Simulation summary

crystal, space group, functional, remark, result
ordered Hf0.5Zr0.5O2, "P-4m2, tetragonal", r2SCAN, signs depend on the cell's orientation, second-order nonlinear coefficient d31 1.01 pm/V
Al2GeTe4, "I-4, tetragonal", r2SCAN, signs depend on the cell's orientation, second-order nonlinear coefficient d31 18.1 pm/V; second-order nonlinear coefficient d14 -3.37 pm/V
SnTaV3O12, R3c, r2SCAN, signs depend on the cell's orientation, second-order nonlinear coefficient d33 -2.34 pm/V; second-order nonlinear coefficient d31 -1.12 pm/V; second-order nonlinear coefficient d22 0.31 pm/V
NbO2F, Cc, r2SCAN, signs depend on the cell's orientation, second-order nonlinear coefficient d11 23.0 pm/V; second-order nonlinear coefficient d33 13.0 pm/V; second-order nonlinear coefficient d31 10.6 pm/V; second-order nonlinear coefficient d13 10.5 pm/V; second-order nonlinear coefficient d32 4.30 pm/V; second-order nonlinear coefficient d12 4.02 pm/V